pyrite-type GeN<sub>2</sub> by HSE → computed smallest direct gap 4.38 eV, computed electronic band gap E<sub>g</sub> with SOC included 3.86 eV
C2H7N in P21/c by HSE → computed smallest direct gap 6.77 eV, computed electronic band gap E<sub>g</sub> with SOC included 6.75 eV
Y2AtCl2 in C2/m by HSE → computed smallest direct gap 1.28 eV, computed electronic band gap E<sub>g</sub> with SOC included 1.09 eV, computed direct band gap with SOC 1.26 eV
triclinic ZrS<sub>2</sub>Br<sub>2</sub> in P-1 by r2SCAN+rVV10 → computed smallest direct gap 1.68 eV
tetragonal CdBe<sub>4</sub>Te<sub>5</sub> in P-4m2 by HSE → computed smallest direct gap 2.37 eV
tetragonal Rb<sub>2</sub>MgH<sub>2</sub>F<sub>2</sub> in I4/mmm by HSE → computed smallest direct gap 4.57 eV, computed electronic band gap E<sub>g</sub> with SOC included 4.56 eV
tetragonal Si<sub>2</sub>BP in I-42d by HSE → computed smallest direct gap 0.95 eV
wurtz-stannite copper cadmium tin selenide by HSE → computed smallest direct gap 0.66 eV, computed electronic band gap E<sub>g</sub> with SOC included 0.59 eV [experiment: Cu2CdSnSe4 (stannite, I-42m): band gap = 0.94 eV (direct), band gap = 0.9 eV (298 K)]
Ag2HgSeI2 in Cmc21 by r2SCAN+rVV10 → computed smallest direct gap 1.68 eV, computed electronic band gap E<sub>g</sub> with SOC included 1.52 eV
La3NpO8 in Cmcm by HSE → computed smallest direct gap 2.81 eV, computed electronic band gap E<sub>g</sub> with SOC included 2.60 eV, computed direct band gap with SOC 2.60 eV
monoclinic AcBeBrF<sub>4</sub> in C2/m by HSE → computed smallest direct gap 5.31 eV, computed electronic band gap E<sub>g</sub> with SOC included 5.26 eV, computed direct band gap with SOC 5.28 eV
triclinic C<sub>13</sub>H<sub>15</sub>ClMoO<sub>3</sub> in P-1 by r2SCAN+rVV10 → computed smallest direct gap 2.48 eV
monoclinic AgCdInS<sub>3</sub> in Cm by HSE → computed smallest direct gap 1.26 eV
trigonal Li<sub>3</sub>CaAgSeI<sub>4</sub> in P3m1 by HSE → computed smallest direct gap 3.61 eV, computed electronic band gap E<sub>g</sub> with SOC included 3.32 eV
LaMgB3O7 in Cmme by r²SCAN → computed smallest direct gap 4.93 eV
monoclinic C<sub>12</sub>H<sub>17</sub>NO<sub>4</sub> in C2/c by HSE → computed smallest direct gap 4.88 eV, computed electronic band gap E<sub>g</sub> with SOC included 4.87 eV